{"compound": "Al0.25Hf0.125O0.625 glass", "system": "vanadium incorporated on the Hf site, mean of the individual site values", "method": "DFT-HSE06", "remark": "this method failed its lab check; a learned potential made the glass", "(0/1+) level relative to the valence band maximum [eV]": 1.86, "(0/1+) level's depth below the conduction band minimum [eV]": 3.87, "(1-/0) level relative to the valence band maximum [eV]": 2.80, "(1-/0) level's depth below the conduction band minimum [eV]": 2.93, "(2-/1-) level relative to the valence band maximum [eV]": 4.73, "(2-/1-) level's depth below the conduction band minimum [eV]": 1.00}
{"compound": "orthorhombic Ca2BiVO6", "space_group": "Cmc2_1", "system": "Bi on the Ca site (Bi_Ca)", "method": "DFT-HSE06", "(0/1+) level relative to the valence band maximum [eV]": 2.77, "(0/1+) level's depth below the conduction band minimum [eV]": 1.43, "(1-/0) level relative to the valence band maximum [eV]": 4.14, "(1-/0) level's depth below the conduction band minimum [eV]": 0.06}
{"compound": "orthorhombic HgZn3Te4", "space_group": "Pmn2_1", "system": "Te interstitial (Te_i)", "method": "r²SCAN+rVV10 with HSE06 band edges", "(1+/2+) level relative to the valence band maximum [eV]": 0.04, "(1+/2+) level's depth below the conduction band minimum [eV]": 1.60, "(0/1+) level relative to the valence band maximum [eV]": 0.35, "(0/1+) level's depth below the conduction band minimum [eV]": 1.29}
{"compound": "orthorhombic BaCu3InS4", "space_group": "Ama2", "system": "S vacancy (V_S), Wyckoff site 4b, x = 0.25, y = 0.41, z = 0.73", "method": "DD-RSH-CAM", "remark": "further charges may be stable", "(0/2+) level relative to the valence band maximum [eV]": 0.37, "(0/2+) level's depth below the conduction band minimum [eV]": 2.23}
{"compound": "orthorhombic AgTaS3", "space_group": "Cmcm", "system": "Ag on the Ta site (Ag_Ta)", "method": "r²SCAN with HSE06 band edges", "remark": "further charges may be stable", "(1-/0) level relative to the valence band maximum [eV]": 0.02, "(1-/0) level's depth below the conduction band minimum [eV]": 0.36, "(2-/1-) level relative to the valence band maximum [eV]": 0.09, "(2-/1-) level's depth below the conduction band minimum [eV]": 0.30}
{"compound": "orthorhombic Ti3GeO8", "space_group": "C222", "system": "Ti vacancy (V_Ti), Wyckoff site 4k, x = 0.25, y = 0.25, z = 0.75", "method": "r²SCAN with HSE06 band edges", "(0/1+) level relative to the valence band maximum [eV]": 1.17, "(0/1+) level's depth below the conduction band minimum [eV]": 2.79, "(4-/0) level relative to the valence band maximum [eV]": 1.78, "(4-/0) level's depth below the conduction band minimum [eV]": 2.19}
{"compound": "monoclinic YBS3O12", "space_group": "C2/c", "system": "N incorporated on the O sublattice (N_O), frac. coords [0.03, 0.25, 0.88], Wyckoff symbol 8f", "method": "r²SCAN with HSE06 band edges", "(1+/2+) level relative to the valence band maximum [eV]": 0.66, "(1+/2+) level's depth below the conduction band minimum [eV]": 6.90, "(0/1+) level relative to the valence band maximum [eV]": 1.33, "(0/1+) level's depth below the conduction band minimum [eV]": 6.23, "(1-/0) level relative to the valence band maximum [eV]": 2.91, "(1-/0) level's depth below the conduction band minimum [eV]": 4.65}
{"compound": "tetragonal Mg2HgZnS4", "space_group": "I-42m", "system": "Mg vacancy (V_Mg)", "method": "r²SCAN with HSE06 band edges", "remark": "further charges may be stable", "(2+/4+) level relative to the valence band maximum [eV]": 0.26, "(2+/4+) level's depth below the conduction band minimum [eV]": 2.53, "(0/2+) level relative to the valence band maximum [eV]": 0.94, "(0/2+) level's depth below the conduction band minimum [eV]": 1.85, "(2-/1-) level relative to the valence band maximum [eV]": 1.50, "(2-/1-) level's depth below the conduction band minimum [eV]": 1.29}
{"compound": "monoclinic Sr3Al2P4", "space_group": "C2/c", "system": "Al interstitial (Al_i)", "method": "r²SCAN with HSE06 band edges", "(2+/3+) level relative to the valence band maximum [eV]": 1.22, "(2+/3+) level's depth below the conduction band minimum [eV]": 0.75, "(1+/2+) level relative to the valence band maximum [eV]": 1.35, "(1+/2+) level's depth below the conduction band minimum [eV]": 0.63, "(0/1+) level relative to the valence band maximum [eV]": 1.52, "(0/1+) level's depth below the conduction band minimum [eV]": 0.45}
{"compound": "trigonal SrGeTeO6", "space_group": "P312", "system": "Ge vacancy (V_Ge)", "method": "r²SCAN with HSE06 band edges", "(2-/1-) level relative to the valence band maximum [eV]": 3.06, "(2-/1-) level's depth below the conduction band minimum [eV]": 2.06, "(4-/3-) level relative to the valence band maximum [eV]": 4.54, "(4-/3-) level's depth below the conduction band minimum [eV]": 0.59}
{"compound": "orthorhombic BiScO4", "space_group": "Cmmm", "system": "Sc vacancy (V_Sc)", "method": "DFT-HSE06", "(1+/3+) level relative to the valence band maximum [eV]": 0.88, "(1+/3+) level's depth below the conduction band minimum [eV]": 0.87, "(3-/1-) level relative to the valence band maximum [eV]": 1.56, "(3-/1-) level's depth below the conduction band minimum [eV]": 0.19}
{"compound": "tetragonal BaCu2O2", "space_group": "I4_1/amd", "system": "O interstitial (O_i)", "method": "r²SCAN with HSE06 band edges", "(2-/1-) level relative to the valence band maximum [eV]": 2.26, "(2-/1-) level's depth below the conduction band minimum [eV]": 0.32}
{"compound": "gallium arsenide", "system": "Te–Ga defect pair (Te_As–Ga_As)", "method": "DFT-HSE06", "(0/1+) level relative to the valence band maximum [eV]": 0.24, "(0/1+) level's depth below the conduction band minimum [eV]": 1.11, "(1-/0) level relative to the valence band maximum [eV]": 0.52, "(1-/0) level's depth below the conduction band minimum [eV]": 0.83}
{"compound": "rhombohedral ScInO3", "space_group": "R-3", "system": "In interstitial (In_i)", "method": "r²SCAN with HSE06 band edges", "remark": "further charges may be stable", "(1+/3+) level relative to the valence band maximum [eV]": 4.06, "(1+/3+) level's depth below the conduction band minimum [eV]": 0.81}
{"compound": "monoclinic hafnium oxide", "space_group": "P2_1/c", "system": "S–La defect pair (S_O–La_Hf)", "method": "DFT-HSE06", "remark": "La_Hf–S_O(+5) may not be converged; the host may rearrange around La_Hf–S_O(+3); the host may rearrange around La_Hf–S_O(+5); a level of La_Hf–S_O may be missing", "(3+/5+) level relative to the valence band maximum [eV]": 1.15, "(3+/5+) level's depth below the conduction band minimum [eV]": 4.54}
{"compound": "monoclinic CaGeSiO5", "space_group": "C2/c", "system": "Si vacancy (V_Si)", "method": "r²SCAN with HSE06 band edges", "remark": "further charges may be stable", "(1-/0) level relative to the valence band maximum [eV]": 2.33, "(1-/0) level's depth below the conduction band minimum [eV]": 3.39, "(2-/1-) level relative to the valence band maximum [eV]": 2.50, "(2-/1-) level's depth below the conduction band minimum [eV]": 3.22, "(3-/2-) level relative to the valence band maximum [eV]": 3.08, "(3-/2-) level's depth below the conduction band minimum [eV]": 2.64}
{"compound": "monoclinic ZnP2S6", "space_group": "C2/c", "system": "Al incorporated on the Zn sublattice (Al_Zn)", "method": "DFT-HSE06", "(1-/1+) level relative to the valence band maximum [eV]": 1.78, "(1-/1+) level's depth below the conduction band minimum [eV]": 1.27}
{"compound": "orthorhombic Mg3WN4", "space_group": "Pmn2_1", "system": "Mg on the W site (Mg_W)", "method": "DFT-HSE06", "(4-/3-) level relative to the valence band maximum [eV]": 3.97, "(4-/3-) level's depth below the conduction band minimum [eV]": 0.86}
{"compound": "orthorhombic Cu2HgSiS4", "space_group": "Pmn2_1", "system": "Cu on the Hg site (Cu_Hg)", "method": "DD-RSH-CAM", "(1-/0) level relative to the valence band maximum [eV]": 0.70, "(1-/0) level's depth below the conduction band minimum [eV]": 1.44}
{"compound": "minrecordite (CaZn(CO3)2)", "system": "O vacancy (V_O)", "method": "DD-RSH-CAM", "(1+/2+) level relative to the valence band maximum [eV]": 4.12, "(1+/2+) level's depth below the conduction band minimum [eV]": 4.85, "(0/1+) level relative to the valence band maximum [eV]": 4.32, "(0/1+) level's depth below the conduction band minimum [eV]": 4.65, "(1-/0) level relative to the valence band maximum [eV]": 7.11, "(1-/0) level's depth below the conduction band minimum [eV]": 1.85}
{"compound": "orthorhombic Ge4Se9", "space_group": "Pca2_1", "system": "As incorporated on the Se sublattice (As_Se), at (0.15, 0.3, 0.09), Wyckoff 4a", "method": "DD-RSH-CAM", "(0/1+) level relative to the valence band maximum [eV]": 1.10, "(0/1+) level's depth below the conduction band minimum [eV]": 1.92, "(1-/0) level relative to the valence band maximum [eV]": 1.83, "(1-/0) level's depth below the conduction band minimum [eV]": 1.19}
{"compound": "orthorhombic BaGa2Se4", "space_group": "Cccm", "system": "Ga vacancy (V_Ga)", "method": "r²SCAN+rVV10 with HSE06 band edges", "(1+/2+) level relative to the valence band maximum [eV]": 0.60, "(1+/2+) level's depth below the conduction band minimum [eV]": 2.21, "(0/1+) level relative to the valence band maximum [eV]": 0.96, "(0/1+) level's depth below the conduction band minimum [eV]": 1.85, "(1-/0) level relative to the valence band maximum [eV]": 1.18, "(1-/0) level's depth below the conduction band minimum [eV]": 1.63}
{"compound": "tetragonal InGaAs2", "space_group": "I-42d", "system": "As vacancy (V_As)", "method": "DD-RSH-CAM", "(0/1+) level relative to the valence band maximum [eV]": 0.99, "(0/1+) level's depth below the conduction band minimum [eV]": 0.00}
{"compound": "tetragonal SrMg3TiN4", "space_group": "I4_1/a", "system": "Li incorporated on the Mg sublattice (Li_Mg), frac. coords [0.02, 0.41, 0.56], Wyckoff symbol 16f", "method": "DFT-HSE06", "remark": "further charges may be stable", "(1-/0) level relative to the valence band maximum [eV]": 0.38, "(1-/0) level's depth below the conduction band minimum [eV]": 3.21}